First-principles data

- PtTiF4 in Pmma: r2SCAN+U unit cell volume (Z = 2) 200.3 Å³
- cubic Cs3SeO4H in No. 215: SG4 unit cell volume 228.2 Å³, number of formula units Z 1
- trigonal FeMnO2 in No. 164: r2SCAN+U+rVV10 unit cell volume (4 atoms) 42.16 Å³
- rhombohedral Al4CuCo2 in No. 166: DFT-LDA unit cell volume (hexagonal axes) 263.7 Å³, number of atoms in the cell 21
- rhombohedral Ir3Te2Se6 in No. 148: r2SCAN meta-GGA unit cell volume (hexagonal axes, 33 atoms) 714.1 Å³, volume per atom 21.64 Å³
- orthorhombic CoGd3Ge2 in No. 62: r2SCAN meta-GGA unit cell volume 550.1 Å³, number of atoms in the cell 24
- monoclinic AuYTe2 in No. 12: rev-vdW-DF2 unit cell volume 255.4 Å³, number of atoms in the cell 8, volume per atom 31.93 Å³
- tetragonal Ni2TiMgSb2 in No. 122: r2SCAN+rVV10 unit cell volume (Z = 4) 418.6 Å³
- Ba3Au2Hg2As4 in P-3m1: HSE06 hybrid DFT unit cell volume (Z = 1) 303.9 Å³
- CmBO3 in P21/c: r2SCAN+rVV10 unit cell volume 225.0 Å³, number of atoms in the cell 20, volume per atom 11.25 Å³
- CoFeP4O12 in C2/c: r2SCAN+U unit cell volume (Z = 4) 867.6 Å³
- rhombohedral Bi3AsTe3S3 in No. 160: r2SCAN+rVV10 unit cell volume (hexagonal axes, 30 atoms) 863.7 Å³
- VPbO2 in R-3m: MACE-MPA-0 (machine-learned potential) unit cell volume (hexagonal axes) 180.5 Å³, number of atoms in the cell 12, volume per atom 15.04 Å³
- tetragonal Cs2Sb in No. 87: r2SCAN+rVV10 unit cell volume (Z = 4) 634.7 Å³
- monoclinic VNaOCl4 in No. 5: HSE06+D3(BJ) unit cell volume (14 atoms) 289.9 Å³
- monoclinic Ga3InPSb3 in No. 8: OFR2 unit cell volume 357.2 Å³, number of formula units Z 2
- MoN2 in P-6m2: r2SCAN meta-GGA unit cell volume (Z = 1) 28.45 Å³
- trigonal Au2Se in No. 164: rSCAN unit cell volume (3 atoms) 60.55 Å³
- Ti3RuAl3Sn2 in P-62m: rev-vdW-DF2 unit cell volume (9 atoms) 160.5 Å³
- tetragonal Ni2BaAs2: r2SCAN meta-GGA unit cell volume (Z = 2) 201.0 Å³, volume per atom 20.10 Å³
- CsRbIn2O2 in Cm: DFT-LDA unit cell volume (12 atoms) 292.7 Å³
- LiHfRhSn in F-43m: r2SCAN+rVV10 unit cell volume 260.5 Å³, number of atoms in the cell 16
- AlPOSe3 in P1: OFR2 unit cell volume 140.5 Å³, number of formula units Z 1
- hexagonal Os3MnB8 in No. 194: DFT (PBEsol) unit cell volume 205.9 Å³, number of atoms in the cell 24, volume per atom 8.580 Å³